Computed values

Calculations on SnP₄S₇ in P3̄m1 with vdW-DF-cx yield a volume of the unit cell (Z = 1) of 222.0 Å³.
Calculations on FeCl₃ in C2/c with r2SCAN+rVV10 yield a volume of the unit cell (16 atoms) of 396.5 Å³.
Calculations on Zr₃AlN in Cmcm with PBE yield a volume of the unit cell of 351.0 Å³, a number of formula units Z of 4 and a volume per atom of 17.55 Å³.
With PBEsol, we obtain for BaPd2P2 in P4/mmm a volume of the unit cell of 99.60 Å³, a number of atoms in the cell of 5 and a volume per atom of 19.92 Å³.
With r2SCAN+rVV10, we obtain for SnP₃ in R3̄m a volume of the unit cell (hexagonal axes, Z = 6) of 500.4 Å³.
With r2SCAN, we obtain for ilmenite-type MnNiO₃ a volume of the unit cell (hexagonal axes) of 278.9 Å³ and a number of formula units Z of 6.
With r2SCAN+rVV10, we obtain for Y₃Te₂Se₂ in Cmmm a volume of the unit cell of 418.2 Å³ and a number of atoms in the cell of 14.
With PBEsol, we obtain for ordered In₀.₅Ga₀.₅ in P4/mmm a volume of the unit cell of 43.46 Å³ and a number of atoms in the cell of 2.